DFT-PBEsol gives CuBiO2 (P21/m) a shortest distance from Bi to its first shell of neighbours of 2.185 Å and a longest distance from Bi to its first shell of neighbours of 2.662 Å.
DFT (r2SCAN) gives CoSn2 (I4/mcm) a plasma frequency of 3.66 eV, a rms Fermi velocity of 5.52 ×10⁵ m/s, a resistivity times mean free path of 21.7 ×10⁻¹⁶ Ω m², a lowest plasma frequency of 3.65 eV, a highest plasma frequency of 3.68 eV and a resistivity times mean free path along best axis of 20.5 ×10⁻¹⁶ Ω m².
DFT (r2SCAN) predicts that a (11-20) slab of C6H12PN3 (R3m, rhombohedral) has a surface energy of 0.05 J/m2.
DFT (r2SCAN) predicts that K2ZrSi3O9 (P63/m) has an elastic constant (C11) of 122 GPa, an elastic constant (C12) of 23.8 GPa, an elastic constant (C13) of 44.1 GPa, an elastic constant (C33) of 164 GPa and an elastic constant (C44) of 31.6 GPa.